DFT results

DD-RSH-CAM gives Ga_Ge in cubic Ca₂Ge a transition level above valence band (+1/0) of 0.56 eV, a transition level below conduction band (+1/0) of 0.54 eV, a transition level above valence band (0/-1) of 0.91 eV and a transition level below conduction band (0/-1) of 0.19 eV.
r2SCAN meta-GGA gives interstitial H in amorphous GeO2 (mean over sites) (remark: the same calculation in HSE06 failed its lab check; a learned potential made the glass) a transition level above valence band (+1/0) of 3.31 eV, a transition level above valence band (0/-1) of 3.00 eV and a transition level above valence band (+1/-1) of 3.16 eV.
r2SCAN with HSE06 band edges gives Ge on Zr's site in ZrGeO4 [I41/a] (remark: further charges may be stable) a transition level above valence band (+4/0) of 0.97 eV, a transition level below conduction band (+4/0) of 4.81 eV, a transition level above valence band (0/-2) of 3.72 eV and a transition level below conduction band (0/-2) of 2.05 eV.
r2SCAN meta-GGA predicts that Ge on La's site next to interstitial O in hexagonal La2O3 [P-3m1] (remark: the host may rearrange around Ge_La–O_i(-3)) has a transition level above valence band (-1/-3) of 3.01 eV.
DD-RSH-CAM predicts that Zn_Te in Mg₂ZnTe₃ [Cc] (4a (0.38, 0.08, 0.14)) has a transition level above valence band (-1/-2) of 3.01 eV and a transition level below conduction band (-1/-2) of 0.53 eV.
DD-RSH-CAM predicts that Sᵢ in Ba₂TiS₄ [Pnma] has a transition level above valence band (+2/0) of 0.90 eV, a transition level below conduction band (+2/0) of 2.68 eV, a transition level above valence band (0/-2) of 2.95 eV and a transition level below conduction band (0/-2) of 0.63 eV.
HSE06 hybrid DFT predicts that Hᵢ-V_As in c-BAs (remark: v_As–H_i(0) can rearrange into a lower defect; v_As–H_i(-1) can rearrange into a lower defect; v_As–H_i can rearrange into a lower defect) has a transition level above valence band (0/-1) of 1.02 eV and a transition level below conduction band (0/-1) of 0.81 eV.
r2SCAN+rVV10 with HSE06 band edges gives Nb_Hf in HfS₂ [R3̄m] a transition level above valence band (+1/0) of 1.06 eV and a transition level below conduction band (+1/0) of 0.72 eV.
HSE06 hybrid DFT gives Pt vacancy in PtN2S2 [C2/m] (remark: further charges may be stable) a transition level above valence band (+1/0) of 0.72 eV, a transition level below conduction band (+1/0) of 1.95 eV, a transition level above valence band (0/-1) of 2.23 eV, a transition level below conduction band (0/-1) of 0.44 eV, a transition level above valence band (-1/-2) of 2.42 eV and a transition level below conduction band (-1/-2) of 0.25 eV.
HSE06 hybrid DFT gives Mg on Y's site in Rb2TbYO4 [P-3m1] (remark: further charges may be stable; 4f levels left out) a transition level above valence band (+1/-1) of 1.03 eV and a transition level below conduction band (+1/-1) of 4.27 eV.
r2SCAN+rVV10 with HSE06 band edges gives V_Se in BiInSe₃ [Cmc2₁] (4a (0, 0.08, 0.34)) (remark: further charges may be stable) a transition level above valence band (+2/0) of 0.96 eV and a transition level below conduction band (+2/0) of 0.52 eV.
r2SCAN with HSE06 band edges predicts that C on O's site in Mg2B2O5 [P-1] (site 2i at 0.06 0.86 0.3) (remark: further charges may be stable) has a transition level above valence band (0/-1) of 3.14 eV, a transition level below conduction band (0/-1) of 4.04 eV, a transition level above valence band (-1/-2) of 5.51 eV and a transition level below conduction band (-1/-2) of 1.67 eV.
HSE06 hybrid DFT gives Gd on Li's site in ferroelectric LiTaO3 [R3c] (remark: further charges may be stable; 4f levels left out) a transition level above valence band (+2/+1) of 4.76 eV and a transition level below conduction band (+2/+1) of 0.65 eV.
r2SCAN+rVV10 with HSE06 band edges gives V_O in ilmenite-type TiSnO₃ (remark: further charges may be stable) a transition level above valence band (+2/+1) of 0.54 eV, a transition level below conduction band (+2/+1) of 1.35 eV, a transition level above valence band (+1/0) of 0.95 eV and a transition level below conduction band (+1/0) of 0.94 eV.
r2SCAN+rVV10 with HSE06 band edges predicts that In_Cd in ordered Cd₀.₂₅Zn₀.₇₅Se [P4̄m2] has a transition level above valence band (+1/0) of 2.09 eV and a transition level below conduction band (+1/0) of 0.02 eV.
r2SCAN with HSE06 band edges predicts that Alᵢ in Al₂(CN₂)₃ [R3̄c] has a transition level above valence band (+1/-1) of 3.03 eV and a transition level below conduction band (+1/-1) of 1.15 eV.
r2SCAN+rVV10 with HSE06 band edges predicts that Pm_Hg in ordered Hg₀.₅Cd₀.₅Se₀.₅S₀.₅ [R3m] (remark: 4f levels left out) has a transition level above valence band (+1/0) of 0.69 eV and a transition level below conduction band (+1/0) of 0.01 eV.
HSE06 hybrid DFT predicts that Nᵢ in ordered Sc₀.₁₂₅Al₀.₈₇₅N [Cm] has a transition level above valence band (-1/-3) of 4.75 eV and a transition level below conduction band (-1/-3) of 0.63 eV.
r2SCAN with HSE06 band edges gives Hᵢ in K₂AgSb₃O₉ [Pn3̄] a transition level above valence band (+1/0) of 2.86 eV, a transition level below conduction band (+1/0) of 0.05 eV, a transition level above valence band (0/-1) of 2.87 eV and a transition level below conduction band (0/-1) of 0.05 eV.
r2SCAN with HSE06 band edges predicts that Mg on La's site in BaLa2PtO5 [P4/mbm] (remark: further charges may be stable) has a transition level above valence band (0/-1) of 0.57 eV and a transition level below conduction band (0/-1) of 3.10 eV.
HSE06 hybrid DFT gives Ti_Si-S_C in 4H-SiC a transition level above valence band (+2/+1) of 1.87 eV, a transition level below conduction band (+2/+1) of 1.27 eV, a transition level above valence band (+1/0) of 2.68 eV and a transition level below conduction band (+1/0) of 0.46 eV.
r2SCAN with HSE06 band edges gives Tb vacancy in TbSF [P4/nmm] (remark: further charges may be stable; 4f levels left out) a transition level above valence band (+1/-1) of 0.92 eV, a transition level below conduction band (+1/-1) of 1.25 eV, a transition level above valence band (-1/-2) of 1.01 eV, a transition level below conduction band (-1/-2) of 1.17 eV, a transition level above valence band (-2/-3) of 1.16 eV and a transition level below conduction band (-2/-3) of 1.02 eV.
r2SCAN with HSE06 band edges gives Cl_O in aragonite (CaCO₃) (Wyckoff 4c, x = 0.1, y = 0.25, z = 0.58) a transition level above valence band (+1/-1) of 3.29 eV and a transition level below conduction band (+1/-1) of 2.92 eV.
DD-RSH-CAM gives V_O in tetragonal perovskite PbTiO₃ (1b site (0.5, 0.5, 0.84)) (remark: further charges may be stable) a transition level above valence band (+2/+1) of 2.20 eV and a transition level above valence band (+1/0) of 3.35 eV.
HSE06 hybrid DFT predicts that interstitial Be in BeCN2 [I-42d] has a transition level above valence band (+2/+1) of 3.31 eV and a transition level below conduction band (+2/+1) of 2.50 eV.
r2SCAN with HSE06 band edges predicts that Ga_Ti in Ag₂TiF₆ [P4₂/mnm] (remark: further charges may be stable) has a transition level above valence band (0/-1) of 1.76 eV and a transition level below conduction band (0/-1) of 2.46 eV.
DD-RSH-CAM predicts that Alᵢ in h-BN has a transition level above valence band (-1/-2) of 6.13 eV and a transition level below conduction band (-1/-2) of 0.61 eV.
r2SCAN+rVV10 with HSE06 band edges gives Eu_Cd in ordered CdSe₀.₇₅S₀.₂₅ [Pmn2₁] (4b site (0.24, 0.67, 0.0)) a transition level above valence band (+1/0) of 0.66 eV and a transition level below conduction band (+1/0) of 1.06 eV.
r2SCAN meta-GGA gives Hᵢ-Si_Zr in monoclinic ZrO₂ (remark: a level of Si_Zr–H_i may be missing) a transition level above valence band (+1/-1) of 2.73 eV.
r2SCAN with HSE06 band edges predicts that V_Lu in Lu₂Sn₂O₇ [Fd3̄m] has a transition level above valence band (-2/-3) of 1.32 eV and a transition level below conduction band (-2/-3) of 3.09 eV.
HSE06 hybrid DFT predicts that V_Cu in CuGePS [R3m] has a transition level above valence band (0/-1) of 0.05 eV and a transition level below conduction band (0/-1) of 0.59 eV.
DD-RSH-CAM gives S_O in Cs₃IO₅ [Cmcm] (Wyckoff position 8g (0.19, 0.75, 0.25)) a transition level above valence band (+1/0) of 3.53 eV and a transition level below conduction band (+1/0) of 3.03 eV.